Simulation summary

1. HfGeSi$_2$O$_8$ (I-4m2): DFT-PBEsol unit cell volume 245.1 Å³, number of atoms in the cell 24, volume per atom 10.21 Å³